| crystal | symmetry | case | theory | remark | result |
|---|---|---|---|---|---|
| rhombohedral Ti3Nb3Ir2 | R32 | - | DFT-r2SCAN | - | G 83.1 GPa; Young's modulus 220 GPa; Poisson's ratio 0.32; density 10.3 g/cm³; bulk modulus 208 GPa; universal elastic anisotropy index 0.32 |
| orthorhombic Ba2ZnHfS5 | Cmc21 | - | r²SCAN + SOC | - | valence-band spin splitting 0.00 meV; magnitude of the conduction-band spin splitting 0.00 meV |
| monoclinic KHgAsSe3 | P21/m | - | r²SCAN+rVV10 | - | E_hull 50 meV atom⁻¹; atomisation energy per atom 2.65 eV per atom; density 5.67 g/cm³; DFT+SOC formation energy -0.514 eV per atom |
| triclinic C30H22Cl6N6Pd | P-1 | - | r²SCAN+rVV10 | - | E_hull 374 meV atom⁻¹; atomisation energy per atom 4.97 eV per atom; density 1.78 g/cm³ |
| CuAl2 (211)/CdTe (110) interface | - | - | r²SCAN+rVV10 | - | minimum atom–atom distance between film and substrate 2.54 angstrom; interface dipole 0.04 eV |
| orthorhombic Ca5PtAg2 | Pbam | - | DFT-r2SCAN | - | atomic volume 28.7 Å³/atom |
| tetragonal Ca4Au2N | I4/mmm | - | DFT-r2SCAN | - | ⟨q_Bader⟩(Ca) 1.38 e; ⟨q_Bader⟩(Au) -1.76 e; ⟨q_Bader⟩(N) -2.00 e |
| VCoCuAl | F-43m | - | DFT-r2SCAN | - | G 67.3 GPa; Young's modulus 178 GPa; Poisson's ratio 0.32; density 6.86 g/cm³; bulk modulus 166 GPa; universal elastic anisotropy index 2.2 |
| rhombohedral Ga3Sn(BO3)4 | R32 | - | DFT-r2SCAN | - | conduction-band effective mass 3.30 mₑ |
| tetragonal ScTi2Ru3 | P4/mmm | - | DFT-r2SCAN | - | worst-axis ρ0λ 14.7 ×10⁻¹⁶ Ω m² |
| tetragonal YPd5Ga2 | I4/mmm | - | DFT-r2SCAN | - | lightness (L*) 75; CIELAB red-green coordinate a* 3; color parameter b* -4; metric chroma C*ab 5 |
| YAlO3 | Pnma | Si on Al's site | r²SCAN with HSE06 band edges | - | spectral width of the emission at T = 300 K (h⁺ capture, initial q = -3) 0.69 eV |
| Ca2Pt4InSi3 | P-4m2 | - | DFT-r2SCAN | - | atomic volume 18.5 Å³/atom |
| tetragonal RhPd4Ni4 | I4/mmm | - | PBEsol+DMFT | - | maximum long-time d-shell magnetic moment in the paramagnetic phase 0.491 μ_B; highest instantaneous on-site magnetic moment of the d electrons 1.275 μ_B; quasiparticle mass renormalisation 2.042 |
| tetragonal Au5In | P4/mmm | - | DFT-HSE06 | - | bulk modulus K 110 GPa |
| Ta (110)/CaWO4 (001), coincidence cell 2 | - | - | r²SCAN+rVV10 with HSE06 band edges | this method failed a lab check: a barrier's change between two metals on one substrate | Schottky barrier Φn 0.925 eV; Schottky barrier Φp 4.66 eV |
| amorphous InGaZnO (atomic ratio In:Ga:Zn:O = 14.3:14.3:14.3:57.1) | - | phosphorus-for-oxygen substitution, ⟨…⟩ over sites | DFT-r2SCAN | the same calculation in HSE06 failed its lab check; a learned potential made the glass | (+1/0) defect level above the top of the valence band 2.26 eV; (0/-1) defect level above the top of the valence band 1.12 eV; (+1/-1) defect level above the top of the valence band 1.69 eV |
| orthorhombic NdRhGe2 | Cmcm | - | DFT-r2SCAN | - | worst-axis ρ0λ 38.6 ×10⁻¹⁶ Ω m² |
| tetragonal MgZr2Pt9 | P4/mmm | - | DFT-r2SCAN | - | C_abs/V of a small sphere in water (400–700 nm) 7.8 μm²/μm³; C_abs/V of a small sphere in water (700–1350 nm) 2.8 μm²/μm³ |
| tetragonal CaY3Rh4 | P4/mmm | - | DFT-r2SCAN | - | lightness (L*) 74; CIELAB red-green coordinate a* 4; color parameter b* 16; metric chroma C*ab 16 |
| orthorhombic SrLa3MgAlO8 | Amm2 | - | DFT-r2SCAN | - | wavenumber of the highest-lying longitudinal polar phonon 751 cm-1 |
| MgHfCuIn | Imm2 | - | DFT-r2SCAN | - | density of electronic states g(E) within roughly 0.4 eV on either side of the Fermi level 0.346 states/eV per atom; maximum zone-centre phonon frequency ω_max of the modelled cell 254.7 cm-1 |
| tetragonal WMn3Al4Si4 | P4/mmm | - | DFT-r2SCAN | - | bulk modulus K 167 GPa |
| cubic Pd7Ga | Fm-3m | - | DFT-r2SCAN | - | principal EFG component Vzz at the Ga site 0.00 ×10²¹ V/m² |
| trigonal Fe2(P2O7)Cl2 | P-3 | - | r²SCAN+U | - | magnetic moment 0.00 μ_B/atom |
| tetragonal AgCuZnSiTe4 | I-4 | - | DD-r²SCANH with spin-orbit coupling | - | calculated E_gap 1.44 eV |
| monoclinic EuCu(CO3)2 | C2/c | - | r²SCAN+U | - | worst-axis ρ0λ 264 ×10⁻¹⁶ Ω m²; current spin polarization 100 % |
| rhombohedral K3CrNp3S8 | R-3m | - | r²SCAN+rVV10 | - | principal EFG component Vzz at the K site -2.25 ×10²¹ V/m²; ηQ(K) 0.05; K quadrupolar coupling constant CQ (absolute value) 3.28 MHz; highest-frequency K NQR line 1.64 MHz; principal EFG component Vzz at the Cr site -0.90 ×10²¹ V/m²; ηQ(Cr) 0.00 |
| chalcopyrite zinc germanium arsenide | - | - | r²SCAN0 | - | bulk modulus K 76 GPa |
| AgBiSCl2 | Cmcm | - | r²SCAN+rVV10 | - | magnetic moment 0.00 μ_B/atom |
| orthorhombic MgInGaO4 | Imma | - | DFT-r2SCAN | - | formation energy per atom -2.24 eV per atom |
| monoclinic KTlO | C2/m | hole-type charge carriers | r²SCAN + SOC | - | Seebeck coefficient S at T = 300 K and doping concentration 1e+18 cm⁻³ 629 μV/K; Seebeck coefficient S at T = 300 K and doping concentration 1e+19 cm⁻³ 431 μV/K; Seebeck coefficient S at T = 300 K and doping concentration 1e+20 cm⁻³ 238 μV/K; Seebeck coefficient S at T = 300 K and doping concentration 1e+21 cm⁻³ 86 μV/K |